DFT results

1. TaSi3C4 in No. 156: GFN1-xTB (tight binding) unit cell volume (8 atoms) 95.43 Å³
2. KAlO2 (potassium metaaluminate) in No. 46: r²SCAN unit cell volume 231.5 Å³, number of atoms in the cell 16, volume per atom 14.47 Å³
3. ScTiCu4Al2 in No. 141: PBEsol unit-cell volume (32 atoms) 440.6 Å³
4. RbK2BAs2 in No. 15: r²SCAN+rVV10 unit cell volume 757.4 Å³, number of atoms in the cell 24, volume per atom 31.56 Å³
5. SO2 (sulfurous anhydride) in No. 41: HSE06+D3 (remark: doubtful: two programs disagree under rVV10) cell volume V (Z = 4) 227.9 Å³
6. CaCu5 in No. 191: PBE unit cell volume (Z = 1) 91.97 Å³
7. AuSb2 (gold diantimonide) in No. 58: PBEsol unit cell volume 155.4 Å³, number of atoms in the cell 6
8. Pd3Sn4 in No. 2: MACE-MPA-0 (machine-learned potential) cell volume (Z = 1) 148.4 Å³, volume per atom 21.21 Å³